Simulation summary

formula  symmetry  method  formation energy [eV/atom]
MgSO3·5H2O  Cm  r2SCAN+rVV10  -1.31
InSnP  P3m1  r2SCAN meta-GGA  -0.17